Simulation summary

When conduction-band electrons in sodium indium chloride Na3InCl6 (space group P-31c) is calculated with r2SCAN + SOC, the Seebeck coefficient at 600 K and a carrier concentration of 1e+18 cm⁻³ is -551 μV/K, the Seebeck coefficient at 600 K and a carrier concentration of 1e+19 cm⁻³ is -354 μV/K and the Seebeck coefficient at 600 K and a carrier concentration of 1e+20 cm⁻³ is -166 μV/K.

We ran r2SCAN+U on the copper cadmium zinc fluoride CuCdZnF6 (space group C2/c) and found that its average partial charge on copper by Bader partitioning is 1.46 e, its average partial charge on cadmium by Bader partitioning is 1.55 e, its average partial charge on zinc by Bader partitioning is 1.52 e and its average partial charge on fluorine by Bader partitioning is -0.75 e.

When SrMg2N2(0001) [P-3m1] covered by ZrO2(111) [Fm-3m] is calculated with r2SCAN+rVV10, the ideal work of separation (W_sep) is 1.79 J m⁻², the shortest interatomic distance across the interface is 1.96 Å and the interface dipole Δ is 1.05 eV.

When GeRuTe (space group Pmn21) is calculated with optB86b-vdW, the ρ is 8.52 g/cc and the energy above the convex hull of competing phases is 103 meV atom⁻¹.

When electrons trapped by the film itself in amorphous hafnium-silicon-oxygen (16.7 at.% Hf, 16.7 at.% Si and 66.7 at.% O) (mean value for the sites sampled) is calculated with r²SCAN (remark: the same calculation in HSE06 failed its lab check; a learned potential made the glass), the acceptor level (0/−) above Ev is 4.47 eV, the double acceptor level (−/2−) above Ev is 4.39 eV and the transition level (0/2−) above Ev is 4.43 eV.

We ran r²SCAN on the barium gold phosphide Ba7Au4P (space group Cm) and found that its resistivity–mean free path product along the worst axis is 86.4 ×10⁻¹⁶ Ω m².

When CeAc2NiO6 (space group C2/m) is calculated with r2SCAN+U, the Ni-site μ_spin magnitude (incl. SOC) is 1.69 μ_B.

We ran r2SCAN+rVV10 on Cs3KCu2Cl6 (space group P-3m1) and found that its hole effective mass in the ab plane is 9.2 mₑ.